DFT results

GaTaO4 in Pnc2
functional: SevenNet-l3i5 (machine-learned potential)
cell volume V: 132.1 Å³
number of formula units Z: 2

In3AlP2Sb2 in Amm2
functional: DFT-PBEsol
cell volume V: 906.1 Å³
number of formula units Z: 4

Bi2SeS2 in Pnma
functional: r2SCAN+rVV10
cell volume V: 532.4 Å³
number of atoms in the cell: 20

LaRuAl4Si2 in P4/mmm
functional: DFT-r2SCAN
cell volume V: 145.8 Å³
number of formula units Z: 1
volume per atom: 18.23 Å³

rubidium iron molybdate in P-3m1
functional: DFT-HSE06
cell volume V: 216.6 Å³
number of formula units Z: 1

Bi4NO4I in C2/m
functional: DFT-PBEsol
cell volume V (Z = 2): 369.4 Å³

Sc8C3NSe3 in R-3m
functional: DFT-r2SCAN
cell volume V (hexagonal axes): 748.8 Å³
number of atoms in the cell: 45
volume per atom: 16.64 Å³

ClF in P21/c
functional: PET-OMat-S+D3(BJ) (machine-learned potential)
remark: doubtful: it relaxed to a cell whose proportions differ from the given one's by over 8%
cell volume V: 155.0 Å³
number of atoms in the cell: 8
volume per atom: 19.37 Å³

RuCuAl in Imma
functional: MACE-MPA-0 (machine-learned potential)
cell volume V: 156.5 Å³
number of formula units Z: 4
volume per atom: 13.04 Å³

InN in F-43m
functional: DFT-PBEsol
cell volume V (Z = 4): 124.2 Å³
volume per atom: 15.52 Å³

InGa3AlSb5 in Cm
functional: DFT-r2SCAN
cell volume V: 604.7 Å³
number of formula units Z: 2
volume per atom: 30.23 Å³

Mg4PdGa in I422
functional: DFT-r2SCAN
cell volume V: 229.9 Å³
number of formula units Z: 2